Calculations on rhombohedral SrAsH [R3m] with vdW-DF-cx yield a harmonic mean of the directional hole effective masses of 0.236 m_e.
With r2SCAN meta-GGA, we obtain for tetragonal Nb₄WIr₅ [P4/mmm] a mean imaginary part of the interband dielectric function from 800 to 2500 nm of 18.
Calculations on monoclinic Pb₃SnSe₄ [C2/m] with BEEF-vdW yield a formation enthalpy of -0.56 eV atom⁻¹.
Calculations on tetragonal Tb₂CuInC [P4/mmm] with HSE12s yield a magnetic moment per atom of 2.54 μ_B/atom.
Calculations on CrVTe4 [C2/m] with r2SCAN+rVV10 yield a plasma energy of 3.22 eV, an rms Fermi velocity ⟨v_F²⟩^(1/2) of 5.04 ×10⁵ m/s, a ρλ of 26.3 ×10⁻¹⁶ Ω m², a lowest plasma frequency ωp of 2.46 eV, an ωp,max of 3.72 eV and a resistivity–mean free path product along the best axis of 18.8 ×10⁻¹⁶ Ω m².
Calculations on substitutional Mn on the Hg site (Mn_Hg) in montroydite (HgO) (1 out of 16) with r2SCAN+rVV10 (remark: doubtful) yield a ΔE_sub of -2.61 eV.
With r2SCAN meta-GGA, we obtain for Pr(SO4)Cl [P21/c] a vibrational Helmholtz free energy at 50 K of 80 meV/atom, a vibrational Helmholtz free energy at 100 K of 78 meV/atom, a vibrational Helmholtz free energy at 200 K of 67 meV/atom, a vibrational Helmholtz free energy at 298 K of 48 meV/atom, a vibrational Helmholtz free energy at 600 K of -42 meV/atom and a vibrational Helmholtz free energy at 1000 K of -214 meV/atom.
Calculations on orthorhombic HfTi₂N₃ [Immm] with r2SCAN meta-GGA yield a Ti quadrupolar coupling magnitude of 1.81 MHz and a highest zero-field quadrupole resonance frequency of the Ti nuclei of 0.385 MHz.
Calculations on tetragonal ordered BaZn₂In₁.₅Al₀.₅ [P4̄m2] with r2SCAN meta-GGA yield a width of the photon-energy range with hyperbolic dispersion of 0.00 eV and a mean imaginary part of the interband dielectric function from 800 to 2500 nm of 22.
Calculations on tetragonal BeCd₃Se₄ [I4̄2m] with HSE06 hybrid DFT yield a calculated band gap of 2.02 eV.
Calculations on monoclinic MgFeF₅ [P2₁/c] with r2SCAN+U yield a calculated band gap of 3.81 eV.
Calculations on rhombohedral SnGe₆Se₃Te₄ [R3m] with TM yield a calculated band gap of 0.18 eV.
Experiment gives BeO (P63mc) a size of the birefringence of 0.015 (bromellite, at 589 nm) and a refractive index of 1.728 (bromellite, single crystal, birefringent). Calculations on wurtzite BeO with r2SCAN, of the electrons alone, at long wavelengths yield a birefringence of 0.016 and a n of 1.717.
With r2SCAN meta-GGA, we obtain for wolframite InTaO4 [P2/c] (at 600 K) a median mean free path of heat-carrying phonons of 20 nm, a median group velocity vg of the heat carriers of 2.7 km/s and a median heat-carrier lifetime of 6.9 ps.
Calculations on rhombohedral PtCoO₂ [R3̄m] (-1.5% axial strain in the [0001] direction) with DFT (PBEsol) yield a density of states within about 0.2 eV of the Fermi energy of 0.152 states/eV per atom, an average vF of 6.763 10⁵ m/s, a strain energy of 3.999 meV/atom and an axial stress under uniaxial loading (tensile positive) of -8.619 GPa.
Calculations on tetragonal RaHAt [P4/nmm] with r2SCAN shifted to the HSE06 gap with spin–orbit coupling yield a refractive index in the long-wavelength limit of 2.16, an optical permittivity ε_opt of 4.66, a refractive index at a wavelength of 589 nm of 2.26, a double refraction at long wavelengths of 0.010, a birefringence (λ = 589 nm) of 0.018 and an Abbe number Vd of 15.
Calculations on Na4AgPu3S8 [R-3m] with r2SCAN meta-GGA yield a μ0M of 0.42 T and a spin polarization at EF of 100 %.
With r2SCAN meta-GGA, we obtain for hexagonal Ag₃Sn [P6̄m2] a ratio of absorption cross-section to particle volume for a small sphere suspended in water at wavelengths of 400 to 700 nm of 13 μm²/μm³ and a ratio of absorption cross-section to particle volume for a small sphere suspended in water at wavelengths of 700 to 1350 nm of 1.9 μm²/μm³.
Calculations on the (001) surface plane of tetragonal Sc₂Rh₅P₂ [P4/mmm] (outermost layer Sc, subsurface P and, on the other side, outermost layer P, subsurface 2 Rh) with r2SCAN meta-GGA yield an average surface energy of 1.39 J/m^2 and an average tensile surface stress (τ11 + τ22)/2 of 1.2 N/m.
Calculations on tetragonal BaMn₂Al₂ [I4/mmm] (cell parameters taken from BaMn₂Sn₂) with PBEsol+DMFT yield a long-time d-shell moment in the paramagnet (maximum over sites) of 3.639 Bohr magnetons and a largest instantaneous d-electron local moment of 3.751 Bohr magnetons.
With r2SCAN with spin–orbit coupling, we obtain for orthorhombic Ti₅Co₆In [Cmmm] a magnetocrystalline anisotropy K of 0.025 MJ/m³, a magnetic anisotropy energy (MAE) of 0.0043 meV per magnetic atom, an anisotropy field of 0.18 T, a dimensionless magnetic hardness (κ) of 0.50, a theoretical limit of the magnetic energy product (BH)_max of 25 kJ/m³ and a μ₀M_spin of 0.36 T.
Calculations on orthorhombic PbS₂O₃ [Pbca] with HSE06 hybrid DFT yield a calculated band gap of the monolayer of 4.91 eV.
Experimentally, ZnS (phase not stated) has a surface electron affinity of 3.9 eV (300 K). Calculations on the (101̄0) surface plane of 10H-ZnS [P6₃mc] (outermost layer Zn₃S₃, subsurface Zn₄S₄, from the bulk band edges) with HSE06 hybrid DFT yield a surface EA of 3.57 eV.
With r2SCAN meta-GGA, we obtain for Sr2Pd4ZnGa3 [P-4m2] a L* value of 86, a CIELAB a* (+ red, − green) of -4, a colour coordinate b* of 13 and a chroma in the CIE L*a*b* colour space of 13.